Calculated properties

At the r2SCAN level, the Mg3Nb2O8(111) surface (C2/m) (top layer half a layer of O, then half a layer of O and Mg) shows a γ_surf of 1.0 J m⁻².
According to r2SCAN, the Fe3CoGa(010) surface (Cm) has a γ_surf of 2.1 J m⁻².
At the r2SCAN level, the Li5Ag5Sc6In4O20(130) surface (C2/m) shows a γ_surf of 1.2 J m⁻².
According to PBEsol, the BaZnSi(11-20) surface (P63/mmc) (6.4 Å slab) has a γ_surf of 0.9 J m⁻².
At the r2SCAN level, the GaAlN2(010) surface (Cm) (4.7 Å slab) shows a γ_surf of 2.3 J m⁻².
At the HSE06 level, the (001) surface of AuO (C2/c) (7.7 Å film) (remark: doubtful: it includes the strain energy of another functional's geometry) shows a γ_surf of 1.3 J m⁻².
According to r2SCAN, the (01-11) surface of LaNb7O19 (P321) has a γ_surf of 1.1 J m⁻².
At the r2SCAN+rVV10 level, the Sn3Se3S(10-1) surface (P21/m) shows a γ_surf of 0.3 J m⁻².